Calculated properties

Al3AuIrNiZr3 (P-6) by DFT-r2SCAN -> cell volume (9 atoms) 155.5 Å³
CdMg2CaTe3Se (Fmm2) by PET-OMat-S (machine-learned potential) -> cell volume (Z = 4) 886.5 Å³
Ag4V (Fmmm) by DFT-r2SCAN -> cell volume 328.1 Å³, number of atoms in the cell 20
Pt4S3Se3Te2 (P3m1) by rVV10 -> cell volume (12 atoms) 273.5 Å³, volume per atom 22.79 Å³
Na3Y7Ge2S8 (P1) by HSEsol -> cell volume (20 atoms) 446.0 Å³
Ni3Cs2Se4 (Fmmm) by r²SCAN+rVV10 -> cell volume (36 atoms) 936.4 Å³
α-Sn (Fd-3m) by MACE-MPA-0 (machine-learned potential) -> cell volume 286.4 Å³, number of atoms in the cell 8
LiGe10MoTe8Se4 (P3m1) by r²SCAN+rVV10 -> cell volume 607.9 Å³, number of formula units Z 1, volume per atom 25.33 Å³
Si2CN4 (Aea2) by DFT-HSE06 -> cell volume 370.4 Å³, number of atoms in the cell 28
Ga3InSe4 (P3m1) by DFT (LDA) -> cell volume (8 atoms) 199.6 Å³, volume per atom 24.95 Å³
Pb4SeBr6 (Imm2) by DFT-r2SCAN -> cell volume 697.8 Å³, number of atoms in the cell 22
Sn2Sb2Te5 (Cm) by BEEF-vdW -> cell volume 647.5 Å³, number of formula units Z 2
cubic BaF2 by revPBE -> cell volume (12 atoms) 256.2 Å³
HfGeSi4P8 (I-4) by MACE-MPA-0 (machine-learned potential) -> cell volume 536.3 Å³, number of formula units Z 2
AlInSb2 (P3m1) by CHGNet 0.3.0 (machine-learned potential) -> cell volume 132.6 Å³, number of atoms in the cell 4, volume per atom 33.16 Å³
MgZnZr2Bi2 (Imma) by optPBE-vdW -> cell volume (24 atoms) 583.1 Å³
Sm2CoAlO6 (P21/c) by r²SCAN+U -> cell volume (20 atoms) 209.8 Å³
SnHf3O8 (Pmm2) by PET-OMAD-S (machine-learned potential) -> cell volume (12 atoms) 132.8 Å³, volume per atom 11.07 Å³
Ru3Sn7 (Im-3m) by revPBE+D3 -> cell volume (Z = 4) 810.8 Å³
In3KCl4 (P2/c) by r²SCAN+rVV10 -> cell volume (Z = 2) 469.3 Å³
InS (R-3m) by r²SCAN+D3(BJ)-ATM+SOC -> cell volume (hexagonal axes) 319.7 Å³, number of atoms in the cell 12, volume per atom 26.65 Å³
Au3RbSi (R3m) by TM -> cell volume (hexagonal axes, Z = 3) 339.5 Å³
CH3Cl (Cmc21) by r²SCAN+D4 -> cell volume (20 atoms) 231.6 Å³
Sn3Si3C4Ge2 (Cm) by DFT-PBEsol -> cell volume 392.6 Å³, number of formula units Z 2
Li3TaSSe3 (R3m) by DFT-HSE06 -> cell volume (hexagonal axes) 729.9 Å³, number of atoms in the cell 24, volume per atom 30.41 Å³
PbSnSe2 (R-3m) by DFT-PBEsol -> cell volume (hexagonal axes) 340.3 Å³, number of formula units Z 3
SrBa2OI4 (P-1) by DFT-r2SCAN -> cell volume 623.0 Å³, number of atoms in the cell 16
CaZrO3 (R-3c) by MACE-MPA-0+D3(BJ) (machine-learned potential) -> cell volume (hexagonal axes, 30 atoms) 401.2 Å³
V4N3 (I4/mmm) by DFT-PBEsol -> cell volume (Z = 2) 129.7 Å³
MgBa2P2 (Cmc21) by DFT-r2SCAN -> cell volume 611.2 Å³, number of formula units Z 4
Zr2Hf2MgLi6N8 (R-3m) by DFT-r2SCAN -> cell volume (hexagonal axes) 586.0 Å³, number of atoms in the cell 57
Sn2SeS (Pmc21) by MACE-MPA-0 (machine-learned potential) -> cell volume 221.1 Å³, number of atoms in the cell 8, volume per atom 27.64 Å³